Computed values

| Compound | Space group | Case | Method | Remark | Result |
|---|---|---|---|---|---|
| AuAlS2 | P6_3/mmc | - | r2SCAN shifted to the HSE06 gap | - | calculated excess of the optical onset over the energy gap 0.47 eV; direct absorption onset at α = 10 μm⁻¹ 3.25 eV; direct absorption coefficient at 589 nm 0.00 per μm; photovoltaic efficiency limit of a 0.5 μm film from direct optical transitions 4.7 % |
| Zn(H2PO2)2·H2O | P21/c | - | r2SCAN meta-GGA | - | average atomic basin volume of zinc from Bader analysis 8.7 Å³; average atomic basin volume of hydrogen from Bader analysis 7.4 Å³; average atomic basin volume of phosphorus from Bader analysis 4.8 Å³; average atomic basin volume of oxygen from Bader analysis 16.2 Å³ |
| KBN2H6 | P2_1 | hole-type charge carriers | HSE06 + SOC | The holes are so heavy that they may hop rather than move in bands, which the calculation assumes | thermoelectric power (TEP) at 900 K with doping of 1e+18 per cubic centimetre 861 uV/K; thermoelectric power (TEP) at 900 K with doping of 1e+19 per cubic centimetre 662 uV/K; thermoelectric power (TEP) at 900 K with doping of 1e+20 per cubic centimetre 464 uV/K; thermoelectric power (TEP) at 900 K with doping of 1e+21 per cubic centimetre 265 uV/K |
| Pt3GeSi2 | P2_1/m | - | r2SCAN meta-GGA | - | ΔH_f -0.5 eV atom⁻¹ |
| SrAu2Sn2 | I4/mmm | 119Sn Mössbauer effect | r2SCAN meta-GGA | - | δ(Sn) relative to CaSnO3 or SnO2 1.94 mm/s; quadrupole splitting (QS) at the Sn site -0.49 mm/s; electric field gradient V_zz at Sn 5.95 ×10²¹ V/m²; EFG asymmetry (Sn) 0.00 |
| Li4CrNbTe2O12 | P1 | - | r2SCAN meta-GGA | - | magnetisation μ_0M 0.17 T |
| Zr2TiPd4As4 | Pm | - | HSE06 + SOC | - | Seebeck coefficient α at 300 K without doping -2 uV/K; Seebeck coefficient α at 600 K without doping -3 uV/K; Seebeck coefficient α at 900 K without doping -2 uV/K |
| MgYCu4 | F-43m | lattice fixed to that of MgYCo4 | HSE12s | - | lowest zone-center optical phonon frequency (negative if imaginary) 104.1 cm⁻¹ |